Calculated properties

CoNiCu (space group P4mm) by r²SCAN → mean atomic volume 10.9 Å³ per atom
(101)-oriented La3Ti2N6 surface (space group I4/mmm), t_film = 11.6 Å by OFR2 → vacuum work function 4.00 eV
Y6NSe3S2 (space group C2/m) by r²SCAN → intraband plasma frequency 3.20 eV, √⟨v_F²⟩ 5.28 ×10⁵ m/s, ρ_0 × λ 26.6 ×10⁻¹⁶ Ω m², lowest Drude plasma frequency 2.27 eV, largest principal plasma frequency 3.59 eV, ρλ along the most favorable axis 22.0 ×10⁻¹⁶ Ω m²
VPO5 (space group P63/m) by r²SCAN → ΔE_f -2.07 eV/atom [experiment: VPO5 (phase not stated): formation enthalpy = -1658.5 kJ/mol (298 K)]
HfGeTe4 (space group Cmc21) by r²SCAN+rVV10 → max. principal κ_L (300 K, BTE, r2SCAN) 6.38 W/mK
KBaMnCl5 (space group C2/c) by r²SCAN+U+rVV10 → distance to the convex hull 131 meV/atom, calculated density 2.52 g/cm³
ScNi8 (space group I4/mmm) by r²SCAN+SOC → BH_max limit 48 kJ/m³, spin magnetization μ₀M 0.49 T
rosiaite-type CaSb2O6, La incorporated on the Ca sublattice (LaCa) by r²SCAN with HSE06 band edges (remark: further charges may be stable) → unpaired electron number in the q = +1 state 0.00, unpaired electron number in the q = 0 state 1
BiIn4Te3 (space group I4/mmm) by r²SCAN+rVV10 → Fermi-level density of states 0.35 per eV per atom
m-HfO2, Mg incorporated on the Hf sublattice paired with Sr incorporated on the Hf sublattice (MgHf–SrHf) by HSE06 (remark: the host may rearrange around Mg_Hf–Sr_Hf(0)) → metastable trap level E_t − E_v (0/-1) 1.32 eV, metastable trap depth E_c − E_t (0/-1) 4.36 eV
Li3Y2BiSe6 (space group C2/m) by r²SCAN → m_h at 5° to [100] 0.68 m₀, m_h* (∥ b) 1.1 m₀, hole effective mass at 5 degrees from the direction perpendicular to the ab plane 1.7 m₀
TiTa4 (space group R-3m) by r²SCAN → second-order elastic constant C11 257 GPa, second-order elastic constant C12 144 GPa, second-order elastic constant C13 143 GPa, second-order elastic constant C33 243 GPa, second-order elastic constant C44 46.3 GPa, second-order elastic constant C14 -11.2 GPa
MoTe2 (space group C2/m) by r²SCAN → net magnetic moment μ 0.00 Bohr magnetons per atom
La4CoC (space group P2/m) by r²SCAN+rVV10 → occupation n_5d per La atom 2.2, occupied La 5d band centre relative to E_F -1.70 eV, occupation n_4f per La atom 0.2, occupied La 4f band centre relative to E_F -1.61 eV, occupation n_3d per Co atom 7.9, occupied Co 3d band centre relative to E_F -1.93 eV
C2H6ClN5 (space group P212121) by r²SCAN+rVV10 → electron band mass 6.90 m₀
AuGaTe2 (space group P1), (001) plane strained biaxially by -0.5% by PBEsol+D3 → computed min. direct gap 0.828 eV
PtP2S6 (space group R3), T/K = 300 by r²SCAN+rVV10 → median velocity of phonons carrying heat along the worst-conducting direction 1.8 km/s, median lifetime of the phonons responsible for heat conduction along the hardest heat-flow direction 48 ps
Ba2Rh2Zn3 (space group C2/m) by r²SCAN → electric field gradient (EFG) V_zz at barium nuclei -16.7 ×10²¹ V/m², EFG asymmetry parameter η at the Ba site 0.77, magnitude of the Ba quadrupole coupling constant 95.0 MHz, highest NQR transition frequency for Ba 52.0 MHz, electric field gradient (EFG) V_zz at rhodium nuclei 9.63 ×10²¹ V/m², EFG asymmetry parameter η at the Rh site 0.46
AgTeS2O8 (space group C2/m) by r²SCAN+rVV10 → average on-site plus induced spin moment μ_s per Te 1 μ_B
Ni8Ge7Si (space group Pm), slab: large by RPBE → E_ad of H using RPBE -0.08 eV, E_ad of S using RPBE -0.77 eV, RPBE adsorption energy difference E_ads(H) − E_ads(S) 0.69 eV
Hf2MnCo6 (space group Fmmm) by r²SCAN+SOC → magnetocrystalline anisotropy constant 1.25 MJ/m³, E_MCA 0.13 meV per magnetic atom, μ₀H_a 2.8 T, hardness parameter κ 1.13, BH_max limit 245 kJ/m³, spin magnetization μ₀M 1.11 T
CaZr2Ir3 (space group P4/mmm) by r²SCAN → free-carrier plasma energy without interband screening 4.51 eV, lowest bare plasma energy over all polarisations 3.71 eV, lowest plasmon energy 11.95 eV, plasmonic quality factor −ε_1/ε_2 at 633 nm 0.26, solar energy absorption of an opaque layer 43 %, luminous transmittance T_lum for a 10 nm thin film 38 %
Ti3WGa2 (space group P4/mmm) by r²SCAN → μ_0M 0.069 T, P(E_F) -7 %
In3Ga2Bi2 (space group C2/m) by r²SCAN+rVV10 → total DOS at the Fermi energy calculated with SOC 0.44 per eV per atom
a-Hf0.56Ti0.44O2 by r²SCAN+rVV10 (remark: a learned potential made the glass) → electronic dielectric constant 4.82, static dielectric constant κ 22.2
La5Mg2Mn3O15 (space group P-1) by r²SCAN+U → m_h* along a 0.27 m₀, m*_h (2° off [1−1−1]) 49 m₀
YZnSn (space group P63/mmc), -0.5% biaxial strain in the (0001) plane by HSE06 → density of states N(E) averaged over approximately E_F ± 0.2 eV 0.408 states/eV per atom, ⟨σ_∥⟩ (tension positive) -0.707 GPa
BaIn2Sb4 (space group Pnma) by r²SCAN+rVV10 shifted to the HSE06 gap → n_∞ 4.48, high-frequency dielectric constant 20.0, real refractive index (589 nm) 4.66, long-wavelength birefringence 0.952, birefringence at 589 nm 0.944, energy at which direct absorption first reaches 1 per micrometre 0.88 eV
YRhAl3 (space group Pnma) by r²SCAN → electric field gradient (EFG) V_zz at yttrium nuclei 6.02 ×10²¹ V/m², EFG asymmetry parameter η at the Y site 0.50, electric field gradient (EFG) V_zz at rhodium nuclei -2.86 ×10²¹ V/m², EFG asymmetry parameter η at the Rh site 0.79
TbPaMoO6 (space group P42nm) by r²SCAN shifted to the HSE06 gap → ordinary refractive index at 589 nm 2.40, index of refraction for c-polarized light (589 nm) 2.49
Co5AlO8 (space group R-3m), T/K = 300 by r²SCAN+U → third- to second-order force ratio F_3/F_2 in percent at classical thermal displacements 13, percent of heat-carrying phonon scattering due to four-phonon processes 3, coherences' conductivity κ_C as a percentage of total lattice thermal conductivity 1
Y2Pt2Sn (space group C2/c), Pt 4f7/2 core level by HSE06 → core-electron binding energy (CEBE) measured from the Fermi level 70.76 eV